Within DFT-PBE, rock-salt SiC [Fm-3m] is found to have a unit cell volume (Z = 4) of 66.72 Å³.
Cd10SeSTe8 [Pm] was studied in DFT-PBEsol, where its unit-cell volume (20 atoms) equals 645.1 Å³.
Within r2SCAN+D3(BJ), tungsten sulfoselenide [Cm, #8] is found to have a volume of the unit cell of 348.4 Å³, a number of atoms in the cell of 18 and a volume per atom of 19.35 Å³.
Within GFN1-xTB (tight binding), MoSSe [P3m1, #156] (remark: doubtful: it relaxed to a cell whose proportions differ from the given one's by over 8%) is found to have a volume of the conventional unit cell of 228.0 Å³, a number of formula units Z of 4 and a volume per atom of 19.00 Å³.
Ba2Nb4O7 [P4/mmm, #123] was studied in DFT-r2SCAN, where its unit cell volume (26 atoms) equals 378.8 Å³.
Sr2LaNi4Ga2 [C2/m, #12] was studied in DFT-r2SCAN, where its volume of the unit cell equals 370.6 Å³ and its number of atoms in the cell equals 18.
Within BEEF-vdW, Zr2VMo [Fm-3m] (remark: not the ground state) is found to have a conventional cell volume (Z = 4) of 304.8 Å³.
U3Ni3Sn4 [I-43d] was studied in DFT-r2SCAN, where its volume of the conventional unit cell (Z = 4) equals 841.2 Å³ and its volume per atom equals 21.03 Å³.
Within DFT-r2SCAN, Na5Sn2 [R-3m, #166] is found to have a cell volume V (hexagonal axes, 21 atoms) of 564.1 Å³.
LiMg3Zr4N8 [P-4m2, #115] was studied in DFT-r2SCAN, where its cell volume V (Z = 1) equals 182.9 Å³.
Within SevenNet-l3i5 (machine-learned potential), Cd3Hg3TeS3Se2 [Cm, #8] is found to have a conventional cell volume (Z = 2) of 704.5 Å³ and a volume per atom of 29.36 Å³.
α-GeTe [R3m] was studied in PBEsol, at 300 K with vibrations, on the crystal relaxed again in that, where its unit cell volume (hexagonal axes, Z = 3) equals 158.9 Å³.
AlSb [F-43m] was studied in AFQMC, where its cell volume equals 231.0 Å³ and its number of atoms in the cell equals 8.
Within DFT (LDA), AlBN2 [Cm, #8] is found to have a cell volume V (8 atoms) of 70.41 Å³ and a volume per atom of 8.802 Å³.
blue gold (AuIn2) was studied in LAK, where its cell volume V equals 306.3 Å³ and its number of formula units Z equals 4.
Ag3GeF9 [C2/c, #15] was studied in DFT-r2SCAN, where its unit cell volume equals 766.5 Å³ and its number of atoms in the cell equals 52.
BeTe [F-43m] was studied in r2SCAN+D3(BJ), where its cell volume (8 atoms) equals 177.4 Å³.
Within DFT-r2SCAN, Ba2CaPd2 [R-3] is found to have a unit cell volume (hexagonal axes) of 1455 Å³ and a number of formula units Z of 9.
indium vanadate [Cmcm, #63] was studied in DFT-r2SCAN, where its volume of the conventional unit cell (24 atoms) equals 325.4 Å³.
Within DFT-PBEsol, Ca5SSe4 [Immm] is found to have a cell volume V of 493.4 Å³ and a number of atoms in the cell of 20.
Within HSE03, Zr3PdAu5Al3 [Imm2, #44] is found to have a unit cell volume (Z = 2) of 427.6 Å³.
ferruccite (sodium tetrafluoroborate) [Cmcm, #63] was studied in DFT-r2SCAN, where its cell volume V equals 279.3 Å³ and its number of atoms in the cell equals 24.
Within DFT-PBE, Li2InIO6 [R3, #146] is found to have a unit cell volume (hexagonal axes, Z = 3) of 363.6 Å³ and a volume per atom of 12.12 Å³.
Within DFT-PBEsol, AuSe2 [Pnnm, #58] (remark: doubtful: it relaxed to a cell whose proportions differ from the given one's by over 8%) is found to have a unit cell volume (Z = 2) of 143.2 Å³.